With r²SCAN, we obtain for the (102) face of BaNd2ZnS5 (space group I4/mcm, no. 140) a surface energy γ of 0.62 J/m².
With r²SCAN, we obtain for the (10-10) face of TaGe2 (space group P6222, no. 180) a surface energy γ of 1.63 J/m².
With r2SCAN+rVV10, we obtain for the (103) surface of MgHgZn2S4 (space group I-42m) a surface energy γ of 0.74 J/m².
Calculations on the (0001) face of MgPa2O6 (space group P-31m, no. 162) with r²SCAN yield a surface energy γ of 0.11 J/m².